Crystal; Space group; System; Method; Remark; ω_max(Γ) [cm^-1]
Rb2MnCl4Br2; I4/mmm; on the lattice of K2MnCl4Br2; GGA-PBEsol; without LO-TO splitting; 347